Computed values

Q: What does DFT (PBE) give for trigonal TaWMo (P3m1)?
A: The volume of the conventional unit cell (3 atoms) is 51.51 Å³ and the volume per atom is 17.17 Å³.

Q: What does DFT (PBEsol) give for hexagonal Hf<sub>3</sub>Co<sub>2</sub>Zn<sub>3</sub> (P-62m)?
A: The unit cell volume is 125.8 Å³ and the number of atoms in the cell is 8.

Q: What does SevenNet-0 (machine-learned potential) give for hexagonal NbRu<sub>3</sub> (P6<sub>3</sub>/mmc)?
A: The conventional cell volume (8 atoms) is 119.8 Å³.

Task: estimate the r2SCAN+D3(BJ) result for In3S4 (C2/m).
Answer: cell volume V (14 atoms) 310.9 Å³

Q: What does r2SCAN meta-GGA give for trigonal CuTiS<sub>2</sub> (P-3m1)?
A: The conventional cell volume (4 atoms) is 60.81 Å³.

Task: estimate the PET-OMat-S (machine-learned potential) result for rhombohedral Al<sub>5</sub>P<sub>3</sub>NSb (R3m).
Answer: cell volume (hexagonal axes) 604.6 Å³, number of formula units Z 3 and volume per atom 20.15 Å³

Task: estimate the DFT (PBE) result for L21 ScAg<sub>2</sub>In.
Answer: unit-cell volume (16 atoms) 314.6 Å³

Task: estimate the r2SCAN meta-GGA result for cubic YPdAu<sub>4</sub> (F-43m).
Answer: cell volume 457.9 Å³ and number of atoms in the cell 24

Q: What does DFT (PBE) give for orthorhombic Ho<sub>3</sub>CrB<sub>7</sub> (Cmcm)?
A: The volume of the conventional unit cell (Z = 4) is 502.5 Å³ and the volume per atom is 11.42 Å³.

Q: What does r2SCAN+U give for orthorhombic BaYCo<sub>4</sub>O<sub>7</sub> (Cmc2<sub>1</sub>)?
A: The volume of the conventional unit cell is 713.4 Å³ and the number of atoms in the cell is 52.

Task: estimate the PET-OMAD-S (machine-learned potential) result for CaV2O6 (C2/m).
Answer: unit-cell volume (18 atoms) 266.7 Å³

Task: estimate the MACE-MPA-0 (machine-learned potential) result for Ga3AlSb3As (Amm2).
Answer: volume of the unit cell 450.7 Å³ and number of formula units Z 2